crystal & space group & method & calculated smallest direct band-gap energy E_g,dir [eV] & renormalisation factor Z at the valence-band maximum & quasiparticle renormalization factor Z at the CBM & calculated SOC-corrected band gap [eV] & calculated minimum direct band gap with spin-orbit coupling [eV] \\
\hline
InAsS3 & Cmc21 & GW (G₀W₀@r2SCAN) & 2.19 & 0.76 & 0.78 & 1.56 & 2.18 \\